First-principles data

Within r2SCAN meta-GGA, Zn2SiAs3 (Imm2) is found to have a conventional cell volume (Z = 2) of 258.1 Å³ and a volume per atom of 21.51 Å³.
Within DFT (PBEsol), Ca2ZnP2 (#36) is found to have a conventional cell volume of 425.8 Å³, a number of formula units Z of 4 and a volume per atom of 21.29 Å³.
Within r2SCAN+rVV10, AuS2 (#69) is found to have a conventional cell volume (12 atoms) of 265.4 Å³.
Within r2SCAN meta-GGA, SrTbAl4 (#51) is found to have a conventional cell volume of 259.2 Å³ and a number of atoms in the cell of 12.